Simulation summary

Crystal; Space group; System; Functional; Result
CsBiO3; R-3; -; r²SCAN; "5p orbital population per Cs atom (occupied states) 5.9; DOS-weighted average of E − E_VBM over occupied Cs 5p states -6.09 eV; 6s orbital population per Bi atom (occupied states) 1.0; DOS-weighted average of E − E_VBM over occupied Bi 6s states -8.18 eV; 6p orbital population per Bi atom (occupied states) 1.1; DOS-weighted average of E − E_VBM over occupied Bi 6p states -3.09 eV"
Ga3AlSb4; P-43m; H_i center; r2SCAN+rVV10, against HSE06's band edges; "depth of the deepest CTL from the closest band edge 0.40 eV; donor level below the CBM 0.66 eV; acceptor level above the VBM 0.40 eV; formation energy of interstitial H⁺ with the Fermi level at the valence band maximum 1.63 eV"
MnGeTe3; R-3; spins ferromagnetic; DFT-LDA; magnetization M 0.64 μ_B/atom
KBiMgI6; P312; -; r2SCAN+rVV10; "m_h* (ab plane) 4.0 m₀; hole eff. mass (c direction) 4.4 m₀"